compound, space group, system, theory, result
B4 Ce2 Sc1, No. 166, -, GGA-PBE, energy of formation -0.6 eV/atom
zinc-blende aluminium phosphide, No. 216, +2.4% equibiaxial strain in (001), GFN1-xTB (tight binding), "energy relative to the unstrained cell 7.232 meV/atom; mean in-plane stress, positive in tension 2.179 GPa"